{"formula": "ScIrB4", "sg": "Pbam", "xc": "r2SCAN", "field gradient Vzz (Sc) [×10²¹ V/m²]": -0.45, "field gradient's asymmetry (Sc)": 0.31, "quadrupole coupling size (Sc) [MHz]": 2.39, "highest NQR line (Sc) [MHz]": 0.507}
{"formula": "PON", "sg": "Cc", "xc": "r2SCAN", "energy above hull [meV/atom]": 24, "cohesive energy [eV/atom]": 4.93, "density [g/cm³]": 2.92}
{"formula": "KZn4(PO4)3", "sg": "Pccn", "xc": "r2SCAN", "energy of formation [eV per atom]": -2.21}
{"formula": "CaLa3Ir", "sg": "C2", "xc": "r2SCAN", "energy of formation [eV per atom]": -0.40}
{"formula": "Cr2RuIr9", "sg": "P4/mmm", "xc": "r2SCAN", "quadrupole coupling size (Ru) [MHz]": 4.79, "highest NQR line (Ru) [MHz]": 1.44}
{"formula": "FrBiO3", "sg": "R-3", "xc": "r2SCAN shifted to the HSE06 gap", "refractive index at long wavelengths": 1.98, "electronic permittivity": 3.92, "refractive index at 589 nm": 2.11, "birefringence at long wavelengths": 0.051, "birefringence at 589 nm": 0.084, "onset of direct absorption at 1 per μm [eV]": 2.63}
{"formula": "Cs2NaInAs2", "sg": "Ibam", "xc": "r2SCAN+rVV10", "bulk modulus [GPa]": 22}
{"formula": "Ti2AgC", "sg": "R-3m", "xc": "r2SCAN", "energy of formation [eV per atom]": -0.55}
{"formula": "PbTi2O6", "sg": "C2/m", "xc": "HSE06", "computed band gap [eV]": 2.23}
{"formula": "Sr5GaGe2", "sg": "I4/mcm", "xc": "r2SCAN", "electrons per atom (filled shells, Ga 4s)": 1.7, "band centre from the Fermi level (filled shells, Ga 4s) [eV]": -5.48, "electrons per atom (filled shells, Ga 4p)": 3.3, "band centre from the Fermi level (filled shells, Ga 4p) [eV]": -0.80, "electrons per atom (filled shells, Ge 4s)": 1.7, "band centre from the Fermi level (filled shells, Ge 4s) [eV]": -7.65}
{"formula": "Ba2GeS4", "sg": "Ama2", "xc": "PBEsol", "lowest optical phonon at the zone centre (negative if imaginary) [cm⁻¹]": 37.79, "mean electronic relative permittivity": 5.206, "long-wavelength refractive index (mean over directions)": 2.282}
{"formula": "Sr2BN2I", "sg": "P21/m", "case": "at 300 K", "xc": "r2SCAN", "frequency below which heat is carried (50%) [cm-1]": 44, "frequency below which heat is carried (90%) [cm-1]": 128}
{"formula": "Rb2ThCl4F2", "sg": "C2/m", "xc": "r2SCAN+rVV10", "field gradient Vzz (Rb) [×10²¹ V/m²]": -2.79, "field gradient's asymmetry (Rb)": 0.80, "quadrupole coupling size (Rb) [MHz]": 9.00, "highest NQR line (Rb) [MHz]": 4.95, "field gradient Vzz (Th) [×10²¹ V/m²]": -43.6, "field gradient's asymmetry (Th)": 0.33}
{"formula": "Zr2N2Se", "sg": "P63/mmc", "case": "H at an interstitial site (H_{i})", "xc": "HSE06", "remark": "further charges may be stable", "transition level above valence band (+1/-1) [eV]": 1.12, "transition level below conduction band (+1/-1) [eV]": 0.04}
{"formula": "a-HfO2 with a Ni3Ta overlayer", "xc": "r2SCAN with HSE06 band edges", "remark": "a learned potential made the glass; doubtful", "hole barrier [eV]": 3.79}
{"formula": "Ag2CdGeTe2Se2", "sg": "C2", "xc": "r2SCAN+rVV10", "mean Bader basin volume (Ag) [Å³]": 24.0, "mean Bader basin volume (Cd) [Å³]": 23.6, "mean Bader basin volume (Ge) [Å³]": 18.5, "mean Bader basin volume (Te) [Å³]": 38.3, "mean Bader basin volume (Se) [Å³]": 30.8}